BaLa2ZnO5 (I4/mcm) by r²SCAN shifted to the HSE06 gap → direct absorption edge (α = 1 μm⁻¹) 5.35 eV, calculated absorption edge offset above E_g 0.69 eV, direct absorption edge (α = 10 μm⁻¹) 5.83 eV, α_direct at λ = 589 nm 0.00 per μm, ideal solar cell efficiency η (thickness L = 0.5 μm, direct absorption) 0.0 %
NaTbO2 (I41/amd) by r²SCAN shifted to the HSE06 gap (remark: 4f levels left out) → direct absorption edge (α = 1 μm⁻¹) 5.71 eV, calculated absorption edge offset above E_g 0.08 eV, direct absorption edge (α = 10 μm⁻¹) 6.28 eV, α_direct at λ = 589 nm 0.00 per μm, ideal solar cell efficiency η (thickness L = 0.5 μm, direct absorption) 0.0 %
K2RhO2F (P-3m1) by r²SCAN shifted to the HSE06 gap → direct absorption edge (α = 1 μm⁻¹) 3.69 eV, calculated absorption edge offset above E_g 0.46 eV, direct absorption edge (α = 10 μm⁻¹) 3.69 eV, α_direct at λ = 589 nm 0.00 per μm, ideal solar cell efficiency η (thickness L = 0.5 μm, direct absorption) 0.5 %
SrLaMnTaO6 (Pc) by r²SCAN+U shifted to the HSE06 gap → direct absorption edge (α = 1 μm⁻¹) 4.21 eV, calculated absorption edge offset above E_g 0.12 eV, direct absorption edge (α = 10 μm⁻¹) 4.58 eV, α_direct at λ = 589 nm 0.00 per μm, ideal solar cell efficiency η (thickness L = 0.5 μm, direct absorption) 0.0 %
Ni2HfGeO6 (R3) by r²SCAN+U shifted to the HSE06 gap → direct absorption edge (α = 1 μm⁻¹) 5.13 eV, calculated absorption edge offset above E_g 0.07 eV, direct absorption edge (α = 10 μm⁻¹) 5.32 eV, α_direct at λ = 589 nm 0.00 per μm, ideal solar cell efficiency η (thickness L = 0.5 μm, direct absorption) 0.0 %
C11H7O3Re (P-1) by r²SCAN+rVV10 shifted to the HSE06 gap → direct absorption edge (α = 1 μm⁻¹) 4.61 eV, calculated absorption edge offset above E_g 0.00 eV, direct absorption edge (α = 10 μm⁻¹) 4.68 eV, α_direct at λ = 589 nm 0.00 per μm, ideal solar cell efficiency η (thickness L = 0.5 μm, direct absorption) 0.0 %
Ba3MnSb2O9 (C2/c) by r²SCAN+U shifted to the HSE06 gap → direct absorption edge (α = 1 μm⁻¹) 3.77 eV, calculated absorption edge offset above E_g 0.71 eV, direct absorption edge (α = 10 μm⁻¹) 4.45 eV, α_direct at λ = 589 nm 0.00 per μm, ideal solar cell efficiency η (thickness L = 0.5 μm, direct absorption) 0.8 %
RbSrCdBr5 (C2/c) by r²SCAN+rVV10 shifted to the HSE06 gap → direct absorption edge (α = 1 μm⁻¹) 4.67 eV, calculated absorption edge offset above E_g 0.07 eV, direct absorption edge (α = 10 μm⁻¹) 5.29 eV, α_direct at λ = 589 nm 0.00 per μm, ideal solar cell efficiency η (thickness L = 0.5 μm, direct absorption) 0.0 %
C18H16N4Pt (C2/c) by r²SCAN+rVV10 shifted to the HSE06 gap → direct absorption edge (α = 1 μm⁻¹) 3.74 eV, calculated absorption edge offset above E_g 0.07 eV, direct absorption edge (α = 10 μm⁻¹) 3.86 eV, α_direct at λ = 589 nm 0.00 per μm, ideal solar cell efficiency η (thickness L = 0.5 μm, direct absorption) 0.4 %
K2Ni2Mo3O12 (P21/c) by r²SCAN+U shifted to the HSE06 gap → direct absorption edge (α = 1 μm⁻¹) 4.48 eV, calculated absorption edge offset above E_g 0.14 eV, direct absorption edge (α = 10 μm⁻¹) 4.81 eV, α_direct at λ = 589 nm 0.00 per μm, ideal solar cell efficiency η (thickness L = 0.5 μm, direct absorption) 0.0 %
AcOBr (P4/nmm) by r²SCAN shifted to the HSE06 gap → direct absorption edge (α = 1 μm⁻¹) 6.09 eV, calculated absorption edge offset above E_g 0.63 eV, direct absorption edge (α = 10 μm⁻¹) 6.85 eV, α_direct at λ = 589 nm 0.00 per μm, ideal solar cell efficiency η (thickness L = 0.5 μm, direct absorption) 0.0 %
C30H28N2NiS4 (P-1) by r²SCAN+rVV10 shifted to the HSE06 gap → direct absorption edge (α = 1 μm⁻¹) 3.86 eV, calculated absorption edge offset above E_g 0.25 eV, direct absorption edge (α = 10 μm⁻¹) 3.94 eV, α_direct at λ = 589 nm 0.00 per μm, ideal solar cell efficiency η (thickness L = 0.5 μm, direct absorption) 0.4 %
Na3PdSc3O8 (R-3m) by r²SCAN shifted to the HSE06 gap → direct absorption edge (α = 1 μm⁻¹) 3.91 eV, calculated absorption edge offset above E_g 0.53 eV, direct absorption edge (α = 10 μm⁻¹) 4.35 eV, α_direct at λ = 589 nm 0.00 per μm, ideal solar cell efficiency η (thickness L = 0.5 μm, direct absorption) 0.3 %
Sr3Al2O5Cl2 (P212121) by r²SCAN shifted to the HSE06 gap → direct absorption edge (α = 1 μm⁻¹) 6.20 eV, calculated absorption edge offset above E_g 0.33 eV, direct absorption edge (α = 10 μm⁻¹) 7.12 eV, α_direct at λ = 589 nm 0.00 per μm, ideal solar cell efficiency η (thickness L = 0.5 μm, direct absorption) 0.0 %
K3Mg2H7 (I4/mmm) by r²SCAN shifted to the HSE06 gap → direct absorption edge (α = 1 μm⁻¹) 4.87 eV, calculated absorption edge offset above E_g 0.35 eV, direct absorption edge (α = 10 μm⁻¹) 5.40 eV, α_direct at λ = 589 nm 0.00 per μm, ideal solar cell efficiency η (thickness L = 0.5 μm, direct absorption) 0.0 %
NH4CuPO4·H2O (Pmn21) by r²SCAN+rVV10 shifted to the HSE06 gap → direct absorption edge (α = 1 μm⁻¹) 3.22 eV, calculated absorption edge offset above E_g 0.15 eV, direct absorption edge (α = 10 μm⁻¹) 3.26 eV, α_direct at λ = 589 nm 0.00 per μm, ideal solar cell efficiency η (thickness L = 0.5 μm, direct absorption) 2.6 %